r2SCAN+D4 gives ordered InSe0.5S0.5 in #10 (1 + 1 superlattice) an E_f of -0.69 eV per atom.
LDA predicts that Sc3Zn2Ga in P-3m1 (+0.8% biaxial strain in the (0001) plane) has an electronic density of states near the Fermi level (within about 0.2 eV) of 0.837 states/eV per atom.
r²SCAN gives Sn3Ba2 in #64 an elastic stiffness C44 of 20.7 GPa, an elastic stiffness C55 of 16.9 GPa and an elastic stiffness C66 of 22.7 GPa.
r²SCAN predicts that Ba2GeS3F2 in #62 (at 600 K) has a frequency at 50% cumulative lattice thermal conductivity for 100 nm grains of 45 cm^-1 and a frequency at 90% cumulative lattice thermal conductivity for 100 nm grains of 142 cm^-1.
HSE gives the F_i–S_N pair in gallium nitride (remark: the host may rearrange around S_N–F_i(+2)) an E(2+/0) - E_VBM of 0.47 eV and an E_CBM - E(2+/0) of 2.73 eV.
r2SCAN+rVV10 gives HgBa2Li3Sb4 in #115 a calculated Eg^SOC of 0.00 eV.
r2SCAN+rVV10 predicts that P212121 BaGeO3(001) on F-43m InP(100) has a work of separation of 0.779 J/m2, a closest atomic contact across the interface of 2.16 Å and an interface dipole barrier of -1.65 eV.
r²SCAN predicts that RhNdSi2(001) in #63 (RhNdSi2 termination above RhNdSi2) has an outward shift δz of outer Nd atoms with respect to mid-slab of -0.10 Å and an outward shift δz of outer Rh atoms with respect to mid-slab of 0.05 Å.
PET-OMAD-S+D3(BJ) (machine-learned potential) predicts that InGeBiS in #156 has an elastic tensor component C44 of 20.71 GPa and a νH of 0.295.
GGA-PBEsol predicts that Cu3Ag7(110) in #123 (6.0 Å film) (remark: doubtful) has an electronic density of states near the Fermi level (within about 0.2 eV) of 0.252 states/eV per atom.
r²SCAN predicts that Cu6BaAs2 in #123 (remark: has imaginary modes; without LO-TO splitting) has a highest-frequency Γ mode without LO–TO splitting of 250 cm^-1.
r2SCAN+rVV10 predicts that Rb3Ge2Cl7 in I4/mmm has an in-plane (ab) electron effective mass of 0.20 m₀ and a c-axis electron effective mass of 13 m₀.
r2SCAN+rVV10, harmonic predicts that IrPtTe3 in #166 has a lowest cell-doubling phonon frequency (r2SCAN, negative if imaginary) of 14 cm^-1, a r2SCAN maximum zone-center phonon frequency without the nonanalytic correction of 178 cm^-1, a lowest zone-center optical phonon frequency from r2SCAN (imaginary modes shown as negative) of 24 cm^-1, an average phonon frequency (r2SCAN) of 125 cm^-1, a ZPVE (r²SCAN) of 23.3 meV atom⁻¹ and a ratio of the frequencies just above and just below the lowest phonon gap in r2SCAN (1 for a gapless spectrum) of 1.06.
RPA+ on HSE06's orbitals predicts that interstitial Co diffusion in silicon carbide (3C, charge state 0, unpaired electrons: 1) (remark: this method missed its lab check) has a migration energy for three-dimensional diffusion of 2.59 eV.
r²SCAN predicts that AuAg2Mg4 in #166 has a NN Mg–Ag separation of 2.78 Å and a NN Mg–Au separation of 2.83 Å.
r²SCAN gives CuGeSiP3 in #9 a bulk elastic modulus of 97 GPa.
As measured, AgGaSe2 (chalcopyrite, I-42d) has a Debye temperature of 156 K. r²SCAN gives silver gallium selenide in #115 an elastic tensor component C44 of 21.31 GPa, a νH of 0.358, a polycrystalline longitudinal elastic wave velocity vl of 3.825 km s⁻¹, an isotropic aggregate VS of 1.798 km s⁻¹ and a ΘD (elastic) of 206.5 K.
r2SCAN+rVV10 predicts that a rhombohedral HgIn(01-12)/cubic Si(100) junction has a closest atomic contact across the interface of 2.57 Å and an interface dipole barrier of -1.09 eV.
r²SCAN predicts that AlZnAu6 in #187 has an unscreened Drude ħω_p of 7.57 eV, a lowest unscreened intraband plasma energy over electric-field directions of 6.93 eV, a localised surface plasmon Q factor (−ε1/ε2) for 633 nm light of 2.4, an absorptance averaged over the solar spectrum in the opaque limit of 22 %, a visible light transmittance of a 10 nm film of 50 % and an energy width ΔE of the hyperbolic window of 0.00 eV.
r2SCAN+rVV10 predicts that a C49 ZrSi2(010)/tetragonal Cu2CdSnS4(001) junction has a closest atomic contact across the interface of 2.44 Å and an interface dipole barrier of -1.34 eV.
r2SCAN with HSE06 band edges predicts that a Li_Sr center in strontium stannate in #63 (in the growth that favours it most) (remark: further charges may be stable) has a formation energy at the VBM for charge state +1 of 1.82 eV, a formation energy at the VBM for charge state 0 of 1.76 eV and a formation energy at the VBM for charge state -1 of 2.87 eV.
r²SCAN predicts that Mg4CdS5 in R3m has an E_f of -1.48 eV per atom.
r2SCAN with HSE06 band edges predicts that a Cr_Mg center in Zn2MgO3 in #44 (remark: further charges may be stable) has a no. of unpaired e⁻ (charge +2) of 2, a no. of unpaired e⁻ (charge +1) of 3 and a no. of unpaired e⁻ (charge 0) of 4.
r2SCAN+U gives FeSn3P6O24 in #146 an electron occupation of the 3d subshell per iron atom of 5.6, a Fe 3d-band center vs. VBM (occupied states) of -5.21 eV, an electron occupation of the 5s subshell per tin atom of 0.6, a Sn 5s-band center vs. VBM (occupied states) of -8.42 eV, an electron occupation of the 5p subshell per tin atom of 0.9 and a Sn 5p-band center vs. VBM (occupied states) of -5.71 eV.
HSE predicts that a Ti_Si center in O66.67Hf16.67Si16.67 glass (mean over sites) (remark: this method missed its lab check; a learned potential made the glass; often inside a band) has a vertical (Franck–Condon) 0 → -1 transition level above the VBM of 5.92 eV and an unrelaxed charge transition level, energy below E_CBM, 0 → -1 in the 0 geometry of 0.01 eV.
r²SCAN gives FeRh12Pt3 in P4/mmm an electron occupation of the 3d subshell per iron atom of 6.4, an occupied Fe 3d band center relative to the Fermi level of -3.58 eV, an electron occupation of the 4d subshell per rhodium atom of 8.2, an occupied Rh 4d band center relative to the Fermi level of -2.94 eV, an electron occupation of the 5d subshell per platinum atom of 8.8 and an occupied Pt 5d band center relative to the Fermi level of -4.08 eV.
r²SCAN predicts that Ni4BaAs2 in #166 has a plasma frequency of 3.73 eV, a √⟨v_F²⟩ of 4.07 ×10⁵ m/s, a ρλ of 15.6 ×10⁻¹⁶ Ω m², a smallest intraband plasma frequency of 1.28 eV, a ħω_p (max) of 4.47 eV and an electrical resistivity times electron mean free path (ρ·λ) for transport along the best axis of 11.1 ×10⁻¹⁶ Ω m².
an optimally tuned hybrid gives S6O18 in R-3 a calculated band-gap energy of 9.99 eV.
PET-OMat-S (machine-learned potential) predicts that Mg2BeCd3S6 in P3m1 has a lowest ω_opt(Γ) (< 0 if imaginary) of 29.30 cm^-1.
HSE gives AgGeH2F8 in #2 a maximum magnitude of the atomic-sphere moment μ(Ag) of 0.64 μ_B.
r2SCAN+rVV10 predicts that AuAgRb4As2 in #12 has a Vzz(As) of -8.57 ×10²¹ V/m², an As-site field-gradient asymmetry parameter of 0.62, an absolute value of the nuclear quadrupole coupling constant of arsenic of 64.4 MHz and a position of the highest-frequency peak in the arsenic NQR spectrum of 34.2 MHz.
r²SCAN gives Mg8Ni3Rh in C2/m an average distance from Rh to its 8 nearest neighbors of 2.645 Å and an average distance from Ni to its 8 nearest neighbors of 2.630 Å.